{"formula": "Y6AsP3Se2", "sg": "C2/m, monoclinic", "xc": "DFT (r2SCAN)", "unscreened plasma energy of free electrons [eV]": 4.15, "least unscreened plasma energy over polarisations [eV]": 3.94, "lowest plasmon [eV]": 1.37, "width of clear window above plasmon [eV]": 0.20, "sunlight absorbed by an opaque piece [%]": 61, "daylight through a 10 nm film [%]": 61}
{"formula": "ErPdAl", "sg": "Pnma, orthorhombic", "xc": "DFT (r2SCAN)", "unscreened plasma energy of free electrons [eV]": 3.74, "least unscreened plasma energy over polarisations [eV]": 2.94, "lowest plasmon [eV]": 14.48, "plasmonic quality −ε1/ε2 at 633 nm": 0.22, "sunlight absorbed by an opaque piece [%]": 39, "daylight through a 10 nm film [%]": 24}
{"formula": "HfZrIrCu", "sg": "F-43m, cubic", "xc": "DFT (r2SCAN)", "unscreened plasma energy of free electrons [eV]": 4.37, "lowest plasmon [eV]": 14.67, "plasmonic quality −ε1/ε2 at 633 nm": 0.50, "sunlight absorbed by an opaque piece [%]": 43, "daylight through a 10 nm film [%]": 42, "mean interband ε2 from 800 to 2500 nm": 39}
{"formula": "V3Fe2Pt3", "sg": "Immm, orthorhombic", "xc": "DFT (r2SCAN)", "unscreened plasma energy of free electrons [eV]": 4.12, "least unscreened plasma energy over polarisations [eV]": 2.90, "lowest plasmon [eV]": 11.63, "sunlight absorbed by an opaque piece [%]": 40, "daylight through a 10 nm film [%]": 15, "width of hyperbolic range [eV]": 0.00}
{"formula": "LaCoSi2", "sg": "R-3m, rhombohedral", "xc": "DFT (r2SCAN)", "unscreened plasma energy of free electrons [eV]": 3.35, "least unscreened plasma energy over polarisations [eV]": 2.20, "lowest plasmon [eV]": 15.16, "sunlight absorbed by an opaque piece [%]": 51, "daylight through a 10 nm film [%]": 30, "width of hyperbolic range [eV]": 0.00}
{"formula": "Y2Bi", "sg": "P4/nmm, tetragonal", "xc": "r2SCAN+rVV10", "unscreened plasma energy of free electrons [eV]": 2.89, "least unscreened plasma energy over polarisations [eV]": 1.42, "lowest plasmon [eV]": 13.54, "sunlight absorbed by an opaque piece [%]": 56, "daylight through a 10 nm film [%]": 38, "width of hyperbolic range [eV]": 0.10}
{"formula": "Pd2GaAl4", "sg": "R-3m", "xc": "DFT (r2SCAN)", "unscreened plasma energy of free electrons [eV]": 6.99, "least unscreened plasma energy over polarisations [eV]": 5.48, "lowest plasmon [eV]": 16.01, "plasmonic quality −ε1/ε2 at 633 nm": 1.2, "sunlight absorbed by an opaque piece [%]": 28, "daylight through a 10 nm film [%]": 40}
{"formula": "Sc2FeZn3", "sg": "R-3m, rhombohedral", "xc": "DFT (r2SCAN)", "unscreened plasma energy of free electrons [eV]": 4.06, "least unscreened plasma energy over polarisations [eV]": 3.73, "lowest plasmon [eV]": 13.75, "plasmonic quality −ε1/ε2 at 633 nm": 0.34, "sunlight absorbed by an opaque piece [%]": 41, "daylight through a 10 nm film [%]": 32}
{"formula": "La6Sb2AsSe3", "sg": "C2/m, monoclinic", "xc": "r2SCAN+rVV10", "unscreened plasma energy of free electrons [eV]": 3.37, "least unscreened plasma energy over polarisations [eV]": 3.14, "lowest plasmon [eV]": 1.34, "width of clear window above plasmon [eV]": 0.31, "sunlight absorbed by an opaque piece [%]": 60, "daylight through a 10 nm film [%]": 54}
{"formula": "VRu6Ga5", "sg": "Immm, orthorhombic", "xc": "DFT (r2SCAN)", "unscreened plasma energy of free electrons [eV]": 3.98, "least unscreened plasma energy over polarisations [eV]": 3.14, "lowest plasmon [eV]": 19.69, "sunlight absorbed by an opaque piece [%]": 43, "daylight through a 10 nm film [%]": 21, "width of hyperbolic range [eV]": 0.00}
{"formula": "ZnIn2Ga2", "sg": "R-3m, rhombohedral", "xc": "DFT (r2SCAN)", "unscreened plasma energy of free electrons [eV]": 9.84, "lowest plasmon [eV]": 12.15, "plasmonic quality −ε1/ε2 at 633 nm": 2.7, "sunlight absorbed by an opaque piece [%]": 9, "daylight through a 10 nm film [%]": 12, "width of hyperbolic range [eV]": 0.00}
{"formula": "Mg7Ni2In2", "sg": "Immm, orthorhombic", "xc": "DFT (r2SCAN)", "unscreened plasma energy of free electrons [eV]": 5.66, "least unscreened plasma energy over polarisations [eV]": 5.30, "lowest plasmon [eV]": 11.94, "plasmonic quality −ε1/ε2 at 633 nm": 0.21, "sunlight absorbed by an opaque piece [%]": 31, "daylight through a 10 nm film [%]": 14}